Computed values

[r²SCAN+rVV10] K₃Pr₂TbSe₆ in C2/m, #12: electron mass (along b) = 0.47 m_e, electron mass (along a) = 0.47 m_e, electron mass (normal to the ab plane) = 0.72 m_e
[DFT-r2SCAN] BaYPuO₆ in P-31c, #163: electron mass (in the ab plane) = 18 m_e, electron mass (along c) = 28 m_e
[DFT-r2SCAN] Zn3WN4 in I-42m: electron mass (in the ab plane) = 0.51 m_e, electron mass (along c) = 6.4 m_e
[DFT-r2SCAN] CrFeP in Pnma, #62: electron mass (along c) = 3.7 m_e, electron mass (along b) = 4.9 m_e, electron mass (along a) = 10 m_e
[r²SCAN+rVV10] C₅H₈S₂ in P2₁/c, #14: electron mass (at 11° from [10−1]) = 2.4 m_e, electron mass (along b) = 2.7 m_e, electron mass (at 10° from [101]) = 6.5 m_e
[r²SCAN+rVV10] C₁₃H₁₄Cl₂N₄OZn in P2/c, #13: electron mass (at 5° from the normal to the bc plane) = 1.9 m_e, electron mass (along b) = 9.5 m_e
[r²SCAN+U] CoZrSbO₆ in P4₂nm, #102: electron mass (in the ab plane) = 18 m_e
[r²SCAN+rVV10] AlSe in R-3m: electron mass (in the ab plane) = 0.51 m_e, electron mass (along c) = 0.37 m_e
[r²SCAN+rVV10] FrPt₂S₃ in R-3m, #166: electron mass (in the ab plane) = 0.42 m_e, electron mass (along c) = 1.4 m_e
[DFT-r2SCAN] Cd3GeO5 in P4/nmm: electron mass (in the ab plane) = 0.22 m_e, electron mass (along c) = 0.21 m_e
[r²SCAN+rVV10] NaTlNpBr6 in P-31c: electron mass (in the ab plane) = 15 m_e, electron mass (along c) = 24 m_e
[DFT-r2SCAN] SrPdF₅ in C2/c, #15: electron mass (along b) = 1.6 m_e, electron mass (at 2° from the normal to the bc plane) = 6.7 m_e, electron mass (at 2° from c) = 12 m_e
[r²SCAN+rVV10] C₁₃H₁₁NS₂ in P-1, #2: electron mass (at 9° from [101]) = 3.0 m_e, electron mass (at 24° from [10−1]) = 6.1 m_e, electron mass (at 8° from the normal to the ac plane) = 17 m_e
[r²SCAN+rVV10] CsMgGaBr4 in P21/m: electron mass (along a) = 0.38 m_e, electron mass (along b) = 1.2 m_e, electron mass (normal to the ab plane) = 44 m_e
[r²SCAN+U+rVV10] CsCrGe₂Cl₈ in P-3, #147: electron mass (in the ab plane) = 2.4 m_e
[r²SCAN+U] Fr₂V₃O₈ in P4bm, #100: electron mass (in the ab plane) = 8.1 m_e, electron mass (along c) = 21 m_e
[r²SCAN+rVV10] Fr₂UO₂S₂ in C2/m, #12: electron mass (along b) = 3.4 m_e
[r²SCAN+rVV10] Cd(NH₃)₂S in C2/c, #15: electron mass (along b) = 0.29 m_e, electron mass (at 2° from the normal to the bc plane) = 0.34 m_e, electron mass (at 2° from c) = 0.36 m_e
[r²SCAN+rVV10] Ca2InGaSe5 in Cmc21: electron mass (along a) = 0.18 m_e, electron mass (along c) = 0.56 m_e, electron mass (along b) = 1.4 m_e
[r²SCAN+U] Sr₃CaMnO₆ in R-3c, #167: electron mass (in the ab plane) = 6.0 m_e, electron mass (along c) = 6.4 m_e
[DFT-r2SCAN] PbPuRuO6 in P-31c: electron mass (in the ab plane) = 12 m_e
[r²SCAN+rVV10] K₄H₃Br in P-3m1, #164: electron mass (in the ab plane) = 0.70 m_e, electron mass (along c) = 0.40 m_e
[r²SCAN+rVV10] InSe₃ in P1, #1: electron mass (at 5° from the normal to the ab plane) = 0.36 m_e, electron mass (at 26° from a) = 0.49 m_e, electron mass (at 4° from [1−10]) = 0.64 m_e
[DFT-r2SCAN] holmium trihydroxide in P6₃/m, #176: electron mass (in the ab plane) = 0.61 m_e, electron mass (along c) = 0.55 m_e